First-principles data

formula	space group	theory	result
SrGa2P2	R-3m	r2SCAN	Ga NQCC (absolute value) 27.1 MHz; highest NQR transition frequency for Ga 13.5 MHz; EFG Vzz (P) -4.00 ×10²¹ V/m²; (Vxx − Vyy)/Vzz at the P site 0.00
VKRbSe₂S	C2/m, no. 12	r2SCAN+rVV10	K NQCC (absolute value) 0.965 MHz; highest NQR transition frequency for K 0.541 MHz; EFG Vzz (V) 6.63 ×10²¹ V/m²; (Vxx − Vyy)/Vzz at the V site 0.41; V NQCC (absolute value) 8.34 MHz; highest NQR transition frequency for V 1.76 MHz
Rh₂NiLa₂	Cmce, no. 64	r2SCAN	Ni NQCC (absolute value) 11.9 MHz; highest NQR transition frequency for Ni 6.66 MHz; EFG Vzz (Rh) -13.1 ×10²¹ V/m²; (Vxx − Vyy)/Vzz at the Rh site 0.65
ZnGeAs₂	R3m, no. 160	r2SCAN	Ge NQCC (absolute value) 36.6 MHz; highest NQR transition frequency for Ge 6.10 MHz
KLi6ZrO6	R-3m	r2SCAN	Li NQCC (absolute value) 0.216 MHz; highest NQR transition frequency for Li 0.109 MHz; EFG Vzz (Zr) 8.12 ×10²¹ V/m²; (Vxx − Vyy)/Vzz at the Zr site 0.00; Zr NQCC (absolute value) 34.6 MHz; highest NQR transition frequency for Zr 10.4 MHz
RhBiLa₂O₆	P2₁/c, no. 14	r2SCAN	Bi NQCC (absolute value) 66.5 MHz; highest NQR transition frequency for Bi 10.2 MHz; EFG Vzz (Rh) 1.62 ×10²¹ V/m²; (Vxx − Vyy)/Vzz at the Rh site 0.89
MgLiNaCl₄	Imma, no. 74	r2SCAN	Li NQCC (absolute value) 0.030 MHz; highest NQR transition frequency for Li 0.015 MHz; EFG Vzz (Mg) -0.91 ×10²¹ V/m²; (Vxx − Vyy)/Vzz at the Mg site 0.26; Mg NQCC (absolute value) 4.38 MHz; highest NQR transition frequency for Mg 1.30 MHz
MoCa₂BaO₆	R-3, no. 148	r2SCAN	Ca NQCC (absolute value) 3.74 MHz; highest NQR transition frequency for Ca 0.801 MHz; EFG Vzz (Mo) 3.49 ×10²¹ V/m²; (Vxx − Vyy)/Vzz at the Mo site 0.00; Mo NQCC (absolute value) 1.86 MHz; highest NQR transition frequency for Mo 0.557 MHz
CsKCeF6	P-31c	r2SCAN	K NQCC (absolute value) 2.42 MHz; highest NQR transition frequency for K 1.21 MHz; EFG Vzz (Ce) 10.1 ×10²¹ V/m²; (Vxx − Vyy)/Vzz at the Ce site 0.00; EFG Vzz (F) 2.24 ×10²¹ V/m²; (Vxx − Vyy)/Vzz at the F site 0.05
ZnBiF₅	C2/c, no. 15	r2SCAN	Zn NQCC (absolute value) 14.3 MHz; highest NQR transition frequency for Zn 3.86 MHz
In₃Na₂KI₆	C2/m, no. 12	r2SCAN+rVV10	Na NQCC (absolute value) 0.645 MHz; highest NQR transition frequency for Na 0.327 MHz
Hf2Pd2Al	P4/mbm	r2SCAN	Pd NQCC (absolute value) 180 MHz; highest NQR transition frequency for Pd 52.5 MHz; EFG Vzz (Al) 1.73 ×10²¹ V/m²; (Vxx − Vyy)/Vzz at the Al site 0.00; Al NQCC (absolute value) 6.14 MHz; highest NQR transition frequency for Al 1.84 MHz